Calculated properties

β-lanthanum scandium borate (R32)
functional: GW (G0W0 from r2SCAN)
quasiparticle weight at valence top: 0.78

CrNi2Ir (I-4m2)
functional: r2SCAN with spin–orbit coupling
magnetic anisotropy constant: 6.86 MJ/m³
magnetic anisotropy energy: 1.0 meV per magnetic atom